Calculated properties

orthorhombic Li2Cs3Br5 [No. 44] / r²SCAN+rVV10 / mean net atomic charge of Cs from Bader analysis: 0.84 e / mean net atomic charge of Li from Bader analysis: 0.90 e / mean net atomic charge of Br from Bader analysis: -0.86 e
monoclinic SnAu5Ag [No. 15] / r²SCAN / mean net atomic charge of Ag from Bader analysis: 0.29 e / mean net atomic charge of Au from Bader analysis: -0.24 e / mean net atomic charge of Sn from Bader analysis: 0.89 e
PbCrSeO6 [C2] / r²SCAN / mean net atomic charge of Pb from Bader analysis: 1.58 e / mean net atomic charge of Cr from Bader analysis: 2.05 e / mean net atomic charge of Se from Bader analysis: 2.85 e / mean net atomic charge of O from Bader analysis: -1.08 e
cubic GaInCu4 [No. 216] / r²SCAN / mean net atomic charge of Cu from Bader analysis: -0.18 e / mean net atomic charge of In from Bader analysis: 0.50 e / mean net atomic charge of Ga from Bader analysis: 0.21 e
rhombohedral Mo6HfErRb5O24 [No. 167] / r²SCAN / mean net atomic charge of Rb from Bader analysis: 0.90 e / mean net atomic charge of Er from Bader analysis: 2.30 e / mean net atomic charge of Hf from Bader analysis: 2.78 e / mean net atomic charge of Mo from Bader analysis: 2.71 e / mean net atomic charge of O from Bader analysis: -1.08 e
ScPtAg [Cmcm] / r²SCAN / mean net atomic charge of Sc from Bader analysis: 1.67 e / mean net atomic charge of Pt from Bader analysis: -1.39 e / mean net atomic charge of Ag from Bader analysis: -0.27 e
C34H32N2S2 [P-1] / r²SCAN+rVV10 / mean net atomic charge of C from Bader analysis: 0.02 e / mean net atomic charge of H from Bader analysis: 0.03 e / mean net atomic charge of N from Bader analysis: -1.12 e / mean net atomic charge of S from Bader analysis: 0.24 e
orthorhombic TiNaCsF6 [No. 57] / r²SCAN / mean net atomic charge of Cs from Bader analysis: 0.95 e / mean net atomic charge of Na from Bader analysis: 0.91 e / mean net atomic charge of Ti from Bader analysis: 2.55 e / mean net atomic charge of F from Bader analysis: -0.73 e
rhombohedral MgRb4Br6 [No. 167] / r²SCAN+rVV10 / mean net atomic charge of Rb from Bader analysis: 0.84 e / mean net atomic charge of Mg from Bader analysis: 1.72 e / mean net atomic charge of Br from Bader analysis: -0.85 e
orthorhombic PaFeRbO4 [No. 74] / r²SCAN+U / mean net atomic charge of Rb from Bader analysis: 0.83 e / mean net atomic charge of Fe from Bader analysis: 1.42 e / mean net atomic charge of Pa from Bader analysis: 2.87 e / mean net atomic charge of O from Bader analysis: -1.28 e
orthorhombic Bi2In2La5 [No. 64] / r²SCAN+rVV10 / mean net atomic charge of La from Bader analysis: 1.33 e / mean net atomic charge of In from Bader analysis: -1.67 e / mean net atomic charge of Bi from Bader analysis: -1.65 e
orthorhombic WYC2 [No. 62] / r²SCAN / mean net atomic charge of Y from Bader analysis: 1.82 e / mean net atomic charge of W from Bader analysis: 1.60 e / mean net atomic charge of C from Bader analysis: -1.71 e
Hf3NbS8 [R-3m] / r²SCAN+rVV10 / mean net atomic charge of Hf from Bader analysis: 2.21 e / mean net atomic charge of Nb from Bader analysis: 1.94 e / mean net atomic charge of S from Bader analysis: -1.07 e
rhombohedral ScMgS2 [No. 166] / r²SCAN / mean net atomic charge of Mg from Bader analysis: 1.71 e / mean net atomic charge of Sc from Bader analysis: 1.63 e / mean net atomic charge of S from Bader analysis: -1.67 e
rhombohedral SnPaCl6 [No. 148] / r²SCAN+rVV10 / mean net atomic charge of Pa from Bader analysis: 2.50 e / mean net atomic charge of Sn from Bader analysis: 1.41 e / mean net atomic charge of Cl from Bader analysis: -0.65 e
monoclinic RhNi2Mg8 [No. 12] / r²SCAN / mean net atomic charge of Mg from Bader analysis: 1.42 e / mean net atomic charge of Ni from Bader analysis: -3.48 e / mean net atomic charge of Rh from Bader analysis: -4.43 e